DFT results

According to r2SCAN, monoclinic In2CuAgS2Te2 (#5) has a conventional cell volume (Z = 2) of 434.8 Å³ and a volume per atom of 27.18 Å³. According to AM05, orthorhombic InS (#58) (remark: doubtful: it relaxed to a cell whose proportions differ from the given one's by over 8%) has a conventional cell volume of 188.9 Å³, a number of atoms in the cell of 8 and a volume per atom of 23.62 Å³. At the PET-OMat-S+D3(BJ) (machine-learned potential) level, monoclinic C6F6 (#14) shows a conventional cell volume (24 atoms) of 313.4 Å³. According to r2SCAN, tetragonal InNi4Sc5 (#123) has a conventional cell volume (Z = 1) of 169.4 Å³ and a volume per atom of 16.94 Å³. At the r2SCAN+U level, triclinic V2AgO5 (#2) shows a conventional cell volume (Z = 4) of 378.6 Å³ and a volume per atom of 11.83 Å³. At the r2SCAN+rVV10 level, triclinic Ca2Bi2P3O12Cl (#1) shows a conventional cell volume (20 atoms) of 274.6 Å³. According to OFR2, tetragonal V2YGe2 (#139) has a conventional cell volume of 169.8 Å³ and a number of formula units Z of 2. According to PBE+D3, Li3OBr antiperovskite has a conventional cell volume of 60.67 Å³, a number of formula units Z of 1 and a volume per atom of 12.13 Å³. At the HSE06 level, orthorhombic Mg2PN3 (#36) shows a conventional cell volume (Z = 4) of 256.8 Å³. According to optB88-vdW, A-type Y2O3 (P-3m1) has a conventional cell volume (Z = 1) of 68.52 Å³. At the r2SCAN level, rhombohedral VCu3Se3S (#160) shows a conventional cell volume (hexagonal axes, 24 atoms) of 507.6 Å³ and a volume per atom of 21.15 Å³. According to PBEsol, Bi2SnO5 (Cmc21) has a conventional cell volume (32 atoms) of 497.4 Å³ and a volume per atom of 15.54 Å³.